Simulation summary

Task: estimate the DFT-r2SCAN result for CsCl-type ScPt.
Answer: magnetization M 0.00 Bohr magnetons per atom

Q: What does r²SCAN with the coupling to phonons give for Zr₄Ni₄Sn₃Sb [P4̄3m]?
A: The electronic specific heat coefficient γ calculated with r2SCAN is 8.85 mJ/(mol K²).

Task: estimate the r²SCAN+rVV10 result for AsTe [R3̄m].
Answer: theoretical density 6.65 g/cm^3, cohesive energy of the solid 2.66 eV/atom and density of states at the Fermi level 0.474 per eV per atom

Task: estimate the DFT-r2SCAN result for GaSn₂Br₄Cl [I4/mcm].
Answer: theoretical density 4.64 g/cm^3 and cohesive energy of the solid 2.80 eV/atom